Computed values

HSE06 run on Al3BC3 (space group P6_3cm, hexagonal), B-site vacancy, Wyckoff site 4b, x = 1/3, y = 2/3, z = 0.26 (remark: further charges may be stable) finished: acceptor ionization energy (0/−) = 1.23 eV, transition level ε(0/−) measured down from the CBM = 1.34 eV, transition level ε(−/2−) measured from the VBM = 2.10 eV, transition level ε(−/2−) measured down from the CBM = 0.48 eV, transition level ε(2−/3−) measured from the VBM = 2.22 eV, transition level ε(2−/3−) measured down from the CBM = 0.35 eV
r²SCAN+rVV10 with HSE06 band edges run on aluminum antimonide (AlSb) (space group F-43m, cubic), Sb-site vacancy (remark: further charges may be stable) finished: transition level ε(2−/3−) measured from the VBM = 1.02 eV, transition level ε(2−/3−) measured down from the CBM = 0.74 eV
r²SCAN with HSE06 band edges run on cubic zirconium(IV) nitride, H at an interstitial site finished: transition level ε(+/0) measured from the VBM = 1.56 eV, donor ionization energy (+/0) = 0.00 eV
HSE06 run on magnesium boron nitride (Mg3BN3) (space group P4/mmm, tetragonal), Al on the Mg site, at (0, 0, 0), Wyckoff 1a finished: transition level ε(+/0) measured from the VBM = 1.24 eV, donor ionization energy (+/0) = 0.02 eV, acceptor ionization energy (0/−) = 1.25 eV, transition level ε(0/−) measured down from the CBM = 0.01 eV
r²SCAN with HSE06 band edges run on MgSr2TeO6 (space group C2/m, monoclinic), Li on the Sr site finished: acceptor ionization energy (0/−) = 1.07 eV, transition level ε(0/−) measured down from the CBM = 3.51 eV
HSE06 run on wurtzite cadmium sulfide (space group P6_3mc, hexagonal), Li on the Cd site finished: transition level ε(+/−) measured from the VBM = 0.40 eV, transition level ε(+/−) measured down from the CBM = 1.83 eV
HSE06 run on zirconia (ZrO2) (space group Pca2_1, orthorhombic), B on the Zr site finished: transition level ε(2+/+) measured from the VBM = 0.85 eV, transition level ε(2+/+) measured down from the CBM = 4.66 eV, transition level ε(+/−) measured from the VBM = 1.29 eV, transition level ε(+/−) measured down from the CBM = 4.22 eV
r²SCAN with HSE06 band edges run on Co5Ta4As5 (space group I-4, tetragonal), Se on the As site, 2c position, (x, y, z) = (0, 0.5, 0.25) finished: transition level ε(+/0) measured from the VBM = 1.83 eV, donor ionization energy (+/0) = 0.05 eV
HSE06 run on olivine-type Mg2GeS4, H at an interstitial site (remark: further charges may be stable) finished: transition level ε(+/−) measured from the VBM = 2.31 eV, transition level ε(+/−) measured down from the CBM = 1.18 eV
r²SCAN with HSE06 band edges run on ε-bismuth oxide, F on the O site, 4c position, (x, y, z) = (0.25, 0.25, 0.49) finished: transition level ε(+/−) measured from the VBM = 3.11 eV, transition level ε(+/−) measured down from the CBM = 0.17 eV
r²SCAN with HSE06 band edges run on MoN2 (space group P63/mmc), Si on N's site finished: acceptor ionization energy (0/−) = 0.03 eV, transition level ε(0/−) measured down from the CBM = 1.55 eV
r²SCAN with HSE06 band edges run on PZT 20/80 (Pb5ZrTi4O15) (space group Cmm2, orthorhombic), H at an interstitial site finished: transition level ε(+/−) measured from the VBM = 2.75 eV, transition level ε(+/−) measured down from the CBM = 0.46 eV
DD-RSH-CAM run on Sr2BN2F (space group Pnma, orthorhombic), F-site vacancy finished: transition level ε(+/0) measured from the VBM = 3.18 eV, donor ionization energy (+/0) = 1.83 eV, acceptor ionization energy (0/−) = 4.34 eV, transition level ε(0/−) measured down from the CBM = 0.67 eV
HSE06 run on monoclinic hafnium oxide (space group P2_1/c, monoclinic), O-site vacancy complexed with Nb on the Hf site finished: acceptor ionization energy (0/−) = 4.61 eV, transition level ε(0/−) measured down from the CBM = 1.08 eV, transition level ε(−/2−) measured from the VBM = 5.38 eV, transition level ε(−/2−) measured down from the CBM = 0.31 eV, transition level ε(2−/3−) measured from the VBM = 5.51 eV, transition level ε(2−/3−) measured down from the CBM = 0.18 eV
r²SCAN run on tungstenite (tungsten disulfide) (space group P6_3/mmc, hexagonal), C on the S site finished: acceptor ionization energy (0/−) = 0.34 eV, transition level ε(−/2−) measured from the VBM = 1.13 eV
HSE06 run on corundum (alumina), C on the O site complexed with C on the O site (remark: C_O–C_O(+8) may not be converged; C_O–C_O(+6) may not be converged; the host may rearrange around C_O–C_O(+8); a level of C_O–C_O may be missing) finished: transition level ε(8+/6+) measured from the VBM = 0.30 eV, transition level ε(8+/6+) measured down from the CBM = 7.80 eV